MnSb₃ (Pnma) was studied in r²SCAN, where its saturation magnetization equals 0.39 T and its degree of spin polarisation at the Fermi energy equals 22 %.
Ti₈NiSn₂ (Cm) was studied in r²SCAN, where its saturation magnetization equals 0.023 T and its degree of spin polarisation at the Fermi energy equals -35 %.
Sr₂AgRuO₆ (R3) was studied in r²SCAN, where its saturation magnetization equals 0.088 T.
Within r²SCAN, NaSr3PdO6 (R-3c) is found to have a saturation magnetization of 0.076 T and a degree of spin polarisation at the Fermi energy of -98 %.